DFT results

crystal, space group, functional, cell volume (Z = 6) [Å³]
BaSb2, "Pc, #7", r2SCAN+rVV10, 660.6